Q: What does PBEsol+DMFT give for CoNi2Ga3 in P4/mmm?
A: The Sommerfeld coefficient is 7.056 mJ/(mol K²).

Task: estimate the PBEsol+DMFT result for TbNi₄Au in F4̄3m.
Answer: Sommerfeld coefficient 26.400 mJ/(mol K²)

Task: estimate the PBEsol+DMFT result for the (010) facet of Pt₅Ni in Cmmm (5.8 Å slab).
Answer: Sommerfeld coefficient 33.696 mJ/(mol K²)

Q: What does PBEsol+DMFT give for La₂NiCuGe₂ in P6̄m2?
A: The Sommerfeld coefficient is 6.348 mJ/(mol K²).